Crystal, Symmetry, Functional, Spin magnetization [T]
Ni4Pt4Cu, I4/mmm, r2SCAN+SOC, 0.48